Simulation summary

AlAs (aluminum arsenide) was studied in PBEsol, where its mean linear thermal expansion coefficient at 300 K equals 3.906 10⁻⁶/K, its mean Grüneisen parameter at 300 K equals 0.531, its heat capacity at constant pressure at 300 K equals 44.22 J/(mol K) and its entropy at 298.15 K equals 55.30 J/(mol K). Experiment gives it a linear thermal expansion coefficient of 5.2 10⁻⁶/K (sphalerite, 300 to 1100 K, mean, from lattice parameter data), a Grüneisen parameter of 0.66 (high-temperature value, thermal expansion), a heat capacity of 10.95 cal/(mol K) (298 K) and a standard entropy of 60.2 J/(mol K) (cubic, 298 K).